First-principles data

Task: estimate the HSE06 result for BaGe$_7$P$_{12}$ (11$\bar{2}$0) [R$\bar{3}$] (terminated by P over P and BaGe, from the bulk band edges).
Answer: surface EA 3.5 eV

Q: What does r2SCAN+rVV10 give for Rb$_3$GdAs$_2$S$_8$ [C2/c]?
A: The site-projected magnetic moment of Gd is 6.99 μB.

Q: What does r2SCAN+U give for Sr2Fe2O5 [Ima2]?
A: The crystallographic density D$_x$ is 4.98 g/cm^3 and the decomposition energy (negative if stable) is -17 meV/atom.

Q: What does r2SCAN give for Ag$_3$Sn [Pmm2]?
A: The V$_{zz}$(Sn) is -5.85 ×10²¹ V/m² and the electric field gradient asymmetry η at the tin nucleus is 0.99.

Task: estimate the PBEsol result for Zn$_4$Cu$_2$Ga [I4/mmm].
Answer: lowest optical-branch frequency at the BZ center (negative for an imaginary mode) -56.98 cm-1

Task: estimate the r2SCAN+SOC result for monoclinic GeP [C2/m] (remark: The undoped crystal's own electrons and holes change the coefficient by 10 μV/K or more up to 10¹⁹ per cm³ at 900 K, and the second set's often at heavier doping and lower temperature too. Those values hang on the gap, and on giving electrons and holes the same relaxation time. r2SCAN usually makes a gap too narrow. HSE06 gives these bands a gap of 1.10 eV).
Answer: Seebeck coefficient S of the undoped material in its most conductive direction at 600 K 448 μV K⁻¹, Seebeck coefficient S of the undoped material in its most conductive direction at 900 K 292 μV K⁻¹, undoped Seebeck coefficient along the second-best conducting direction at 600 K -199 μV K⁻¹, undoped Seebeck coefficient along the second-best conducting direction at 900 K -139 μV K⁻¹, Seebeck coefficient α without doping (third most conductive axis, T = 600 K) -698 μV K⁻¹ and Seebeck coefficient α without doping (third most conductive axis, T = 900 K) -562 μV K⁻¹

Task: estimate the r2SCAN result for MnCm$_6$Si$_2$S$_{14}$ [P3].
Answer: ΔE$_{hull}$ 0.0 meV/atom, crystal binding energy relative to isolated atoms 5.15 eV atom⁻¹, crystallographic density D$_x$ 6.79 g/cm^3, total magnetic moment 0.00 μB per formula unit and formation energy per atom including spin-orbit coupling -1.799 eV atom⁻¹

Task: estimate the HSE06+SOC result for hole transport in Sr$_3$MgPtO$_6$ [R$\bar{3}$c] (remark: The holes are so heavy that they may hop rather than move in bands, which the calculation assumes).
Answer: Seebeck coefficient at 900 K and a carrier concentration of 1e+18 cm⁻³ 798 μV K⁻¹, Seebeck coefficient at 900 K and a carrier concentration of 1e+19 cm⁻³ 600 μV K⁻¹, Seebeck coefficient at 900 K and a carrier concentration of 1e+20 cm⁻³ 401 μV K⁻¹ and Seebeck coefficient at 900 K and a carrier concentration of 1e+21 cm⁻³ 198 μV K⁻¹

Task: estimate the r2SCAN result for LiCe$_2$AgO$_2$Te$_2$ [P$\bar{4}$m2].
Answer: enthalpy of formation -2.2 eV atom⁻¹

Task: estimate the r2SCAN result for Ca$_2$Ag$_3$Ga$_4$Al [P$\bar{4}$m2].
Answer: electronic DOS at the Fermi energy 0.41 per eV per atom

Q: What does r2SCAN give for the (110) surface of Hf6N5 [C2/m] (13.7 Å film)?
A: The density of states within about 0.2 eV of the Fermi energy is 0.393 states/eV per atom.

Task: estimate the MVS result for zinc-blende MgSe [F-43m].
Answer: calculated bandgap 4.0 eV
As measured, it has a band gap of 4.05 eV (zinc blende, 300 K).